First-principles data

* YTh$_4$CoPd$_{14}$ in C2/m: r²SCAN (remark: the magnetic order is undecided) magnetic moment per atom 0.03 Bohr magnetons per atom